Simulation summary

## beta-copper mercury iodide in I-42m
PBE results
cell volume: 489.0 Å³
number of atoms in the cell: 14

## InAuNiSn in P3m1
OFR2 results
cell volume: 76.93 Å³
number of atoms in the cell: 4

## magnesium telluride in P4₂/mmc
r2SCAN+rVV10 results
cell volume (Z = 2): 137.6 Å³

## MnF3 in C2/c
HSE06 results
cell volume: 217.4 Å³
number of formula units Z: 4

## SnPt₂S₂Se₄ in C2
r2SCAN+rVV10 results
cell volume (Z = 2): 415.5 Å³

## Hf3Zn2 in P4/mmm
r2SCAN results
cell volume (Z = 2): 186.5 Å³

## Ta₃VSe₁₀ in Cm
PET-MAD-S 1.6 (machine-learned potential) results
cell volume: 825.3 Å³
number of formula units Z: 2

## Ba₃GeTeS₄ in Pnma
HSEsol results
cell volume (Z = 4): 1072 Å³
volume per atom: 29.78 Å³

## Si₄GeSn₃ in P-43m
BLYP results
cell volume (8 atoms): 227.5 Å³
volume per atom: 28.44 Å³

## Sc₂AgGa₃ in Pmm2
PET-OMat-S (machine-learned potential) results
cell volume (Z = 1): 110.7 Å³
volume per atom: 18.45 Å³

## Ag2Cu7Sn2Bi in P3m1
PBE results
cell volume (12 atoms): 196.5 Å³
volume per atom: 16.38 Å³

## Sr₂Pd₂In in C2/c
MACE-MPA-0 (machine-learned potential) results
cell volume: 529.7 Å³
number of atoms in the cell: 20

## Zr₂GeSiO₈ in I-4
MACE-MPA-0 (machine-learned potential) results
cell volume: 253.8 Å³
number of formula units Z: 2

## Cs2NaGdCl6 in Fm-3m
r2SCAN results
cell volume (Z = 4): 1262 Å³
volume per atom: 31.54 Å³

## TiMn₂Fe₅ in I4/mmm
r2SCAN results
remark: doubtful
cell volume (16 atoms): 209.6 Å³

## B₃Al₂N₃P₂ in R3m
r2SCAN+SOC results
cell volume (hexagonal axes): 316.2 Å³
number of atoms in the cell: 30

## GeMo₂SiSb₂ in P-4m2
HSE06 results
cell volume: 105.2 Å³
number of formula units Z: 1
volume per atom: 17.53 Å³

## Ca₂InSbO₆ in P4/mmm
r2SCAN results
cell volume (10 atoms): 132.6 Å³

## HfTi₃Ge in I4/mmm
PBE results
cell volume (Z = 4): 354.6 Å³

## LiBeBr₃ in C222₁
r2SCAN+rVV10 results
cell volume (Z = 4): 499.8 Å³

## chromium tetraboride in Pnnm
SOGGA results
cell volume: 71.69 Å³
number of formula units Z: 2
volume per atom: 7.169 Å³

## NaNbS₂ in P6₃/mmc
revPBE results
cell volume: 147.6 Å³
number of formula units Z: 2

## Ag3Cu3Sn2 in Pm
r2SCAN+D3(BJ) results
cell volume (Z = 2): 258.4 Å³

## Cs₃AuC₄N₄ in R3c
vdW-DF-C09 results
cell volume (hexagonal axes, Z = 6): 1676 Å³